{"formula": "TiAg2", "sg": "P4/nmm", "xc": "r2SCAN", "CIELAB lightness L*": 87, "CIELAB red-green coordinate a*": -2, "CIELAB b*": 1, "CIELAB chroma C*": 3}
{"formula": "Cu2Mo3Se4", "sg": "P-1", "xc": "r2SCAN", "CIELAB lightness L*": 72, "CIELAB red-green coordinate a*": -2, "CIELAB b*": -1, "CIELAB chroma C*": 2}
{"formula": "La2NiGe", "sg": "P21/m", "xc": "r2SCAN", "CIELAB lightness L*": 75, "CIELAB red-green coordinate a*": -1, "CIELAB b*": 0.00, "CIELAB chroma C*": 1}
{"formula": "Ag2MgInTe4", "sg": "I-4", "xc": "r2SCAN+rVV10", "CIELAB lightness L*": 56, "CIELAB red-green coordinate a*": -9, "CIELAB b*": 2, "CIELAB chroma C*": 10}
{"formula": "Pt15AgZn4", "sg": "P4/mmm", "xc": "r2SCAN", "CIELAB lightness L*": 86, "CIELAB red-green coordinate a*": -2, "CIELAB b*": 5, "CIELAB chroma C*": 5}
{"formula": "La6AsS5", "sg": "C2/m", "xc": "r2SCAN+rVV10", "CIELAB lightness L*": 44, "CIELAB red-green coordinate a*": 28, "CIELAB b*": -15, "CIELAB chroma C*": 32}
{"formula": "Ca2Ni7P4", "sg": "Pmn21", "xc": "r2SCAN", "CIELAB lightness L*": 76, "CIELAB red-green coordinate a*": 0.00, "CIELAB b*": 11, "CIELAB chroma C*": 11}
{"formula": "La2NiIr3", "sg": "R-3m", "xc": "r2SCAN", "CIELAB lightness L*": 79, "CIELAB red-green coordinate a*": 4, "CIELAB b*": 4, "CIELAB chroma C*": 6}
{"formula": "Cu2CoGa", "sg": "P4/mmm", "xc": "r2SCAN", "CIELAB lightness L*": 79, "CIELAB red-green coordinate a*": -2, "CIELAB b*": 0.00, "CIELAB chroma C*": 2}
{"formula": "Y3Rh2Al9", "sg": "Immm", "xc": "r2SCAN", "CIELAB lightness L*": 79, "CIELAB red-green coordinate a*": 2, "CIELAB b*": 4, "CIELAB chroma C*": 4}
{"formula": "SrNi4Ga6", "sg": "P-6m2", "xc": "r2SCAN", "CIELAB lightness L*": 82, "CIELAB red-green coordinate a*": 0.00, "CIELAB b*": 14, "CIELAB chroma C*": 14}
{"formula": "Hf2RhGa3", "sg": "Cm", "xc": "r2SCAN", "CIELAB lightness L*": 76, "CIELAB red-green coordinate a*": 2, "CIELAB b*": 3, "CIELAB chroma C*": 3}
{"formula": "Zr2PN", "sg": "P63/mmc", "xc": "r2SCAN", "CIELAB lightness L*": 77, "CIELAB red-green coordinate a*": 3, "CIELAB b*": -1, "CIELAB chroma C*": 3}
{"formula": "V6MoRu", "sg": "Amm2", "xc": "r2SCAN", "CIELAB lightness L*": 82, "CIELAB red-green coordinate a*": 0.00, "CIELAB b*": 3, "CIELAB chroma C*": 3}
{"formula": "ordered Ta0.2Nb0.8Mo", "sg": "P4/mmm", "xc": "r2SCAN", "CIELAB lightness L*": 78, "CIELAB red-green coordinate a*": 3, "CIELAB b*": -2, "CIELAB chroma C*": 4}
{"formula": "CrB-type ThRh", "xc": "r2SCAN", "CIELAB lightness L*": 79, "CIELAB red-green coordinate a*": 0.00, "CIELAB b*": 3, "CIELAB chroma C*": 3}
{"formula": "SrRu4Sn6", "sg": "I-42m", "xc": "r2SCAN", "CIELAB lightness L*": 73, "CIELAB red-green coordinate a*": -1, "CIELAB b*": -5, "CIELAB chroma C*": 5}
{"formula": "SrRh2Si2", "sg": "Fddd", "xc": "r2SCAN", "CIELAB lightness L*": 69, "CIELAB red-green coordinate a*": -1, "CIELAB b*": 1, "CIELAB chroma C*": 2}
{"formula": "BaMg2PtGa", "sg": "P4/mmm", "xc": "r2SCAN", "CIELAB lightness L*": 75, "CIELAB red-green coordinate a*": -1, "CIELAB b*": -3, "CIELAB chroma C*": 3}
{"formula": "Ca2Pd3PtSn4", "sg": "P-4m2", "xc": "r2SCAN", "CIELAB lightness L*": 84, "CIELAB red-green coordinate a*": -1, "CIELAB b*": 19, "CIELAB chroma C*": 19}
{"formula": "Cu3Au2Zn8", "sg": "Cmmm", "xc": "r2SCAN", "CIELAB lightness L*": 92, "CIELAB red-green coordinate a*": -1, "CIELAB b*": 9, "CIELAB chroma C*": 9}
{"formula": "Ca5Mg3", "sg": "Cmmm", "xc": "r2SCAN", "CIELAB lightness L*": 85, "CIELAB red-green coordinate a*": 3, "CIELAB b*": 9, "CIELAB chroma C*": 10}
{"formula": "ordered Hf0.75Zr0.25Zn", "sg": "P4/mmm", "xc": "r2SCAN", "CIELAB lightness L*": 80, "CIELAB red-green coordinate a*": -2, "CIELAB b*": 1, "CIELAB chroma C*": 2}
{"formula": "TmPd2Si2", "sg": "I4/mmm", "xc": "r2SCAN", "CIELAB lightness L*": 78, "CIELAB red-green coordinate a*": 3, "CIELAB b*": 11, "CIELAB chroma C*": 11}